Calculations on HgCd2SSe2 (Imm2) with TPSS yield a volume of the conventional unit cell (Z = 2) of 346.2 Å³.
With r²SCAN+rVV10, we obtain for B2 Ba1 S4 (P4/nbm) a unit-cell volume (Z = 2) of 295.4 Å³.
With PET-OMAD-S (machine-learned potential), we obtain for KInSe2 (potassium indium selenide) (I4/mcm) a unit cell volume of 442.2 Å³ and a number of atoms in the cell of 16.
With r2SCAN meta-GGA, we obtain for Li2HgSiTe4 (I-42m) a unit cell volume (Z = 2) of 489.6 Å³ and a volume per atom of 30.60 Å³.
Calculations on KBa2BiO5 (Immm) with MACE-MPA-0 (machine-learned potential) yield a cell volume V of 357.7 Å³, a number of atoms in the cell of 18 and a volume per atom of 19.87 Å³.
With r2SCAN meta-GGA, we obtain for Ti2Ni3Pt4 intermetallic (C2/m) a unit cell volume of 245.7 Å³ and a number of atoms in the cell of 18.
With MACE-MPA-0+D3(BJ) (machine-learned potential), we obtain for Cs3AuGe4 (cesium gold germanide) (Pmmn) a conventional cell volume (16 atoms) of 575.0 Å³ and a volume per atom of 35.93 Å³.
With r2SCAN meta-GGA, we obtain for Mg2Ta3O8 (magnesium tantalum oxide) (C2/m) a conventional cell volume (26 atoms) of 306.1 Å³.
With r²SCANh, we obtain for Bi1 Nb1 O7 Pb1 Zr1 (P4_1) a cell volume V (44 atoms) of 634.9 Å³.
With r²SCAN+rVV10, we obtain for Bi2 Sb1 Se5 (P2/c) a volume of the unit cell (64 atoms) of 1824 Å³ and a volume per atom of 28.50 Å³.
With PET-OMat-S (machine-learned potential), we obtain for Sr2AuZn (P21/m) a cell volume V (8 atoms) of 248.4 Å³.
Calculations on Al3 As3 Bi1 Ga1 (R3m) with PET-MAD-S 1.6+D3(BJ) (machine-learned potential) yield a volume of the conventional unit cell (hexagonal axes) of 591.1 Å³ and a number of atoms in the cell of 24.
Calculations on type-II clathrate Si (Fd-3m) with r2SCAN meta-GGA yield a unit cell volume of 3166 Å³ and a number of atoms in the cell of 136.
With rigid-ion Morse (force field), we obtain for BaCaSn2O6 (P4/mmm) a volume of the unit cell of 134.9 Å³ and a number of formula units Z of 1.
Calculations on FeNiSi2 (iron nickel silicide) (P2_1) with PET-OMAD-S (machine-learned potential) yield a unit cell volume of 86.28 Å³ and a number of formula units Z of 2.
Calculations on PuSiO4 (I41/amd) with r2SCAN meta-GGA yield a cell volume V (24 atoms) of 302.4 Å³ and a volume per atom of 12.60 Å³.
Calculations on 3R-silver gallate with HSE06 hybrid DFT yield a cell volume (hexagonal axes, 12 atoms) of 144.4 Å³.
With DFT-LDA, we obtain for PbBrCl (Cmmm) a volume of the conventional unit cell (Z = 4) of 401.2 Å³.
Calculations on NaP (sodium monophosphide) (P2_12_12_1) with LAK yield a volume of the conventional unit cell of 334.9 Å³ and a number of atoms in the cell of 16.
With DFT-LDA, we obtain for WO2 (tungsten(IV) oxide) (P6_3/mmc) a unit cell volume (6 atoms) of 67.07 Å³ and a volume per atom of 11.18 Å³.
With DFT-LDA, we obtain for Nb3VO8 (niobium vanadium oxide) (C222) a unit-cell volume (24 atoms) of 263.7 Å³.
With PET-OMAD-S (machine-learned potential), we obtain for CsH (P63/mmc) a unit cell volume (Z = 2) of 117.4 Å³.
Calculations on Sc2NiGa2 intermetallic (Amm2) with r2SCAN meta-GGA yield a unit cell volume (Z = 2) of 170.5 Å³.
Calculations on Co4 Ge1 Mn4 Si3 (Pm) with DFT (PBEsol) yield a unit cell volume of 140.0 Å³ and a number of formula units Z of 1.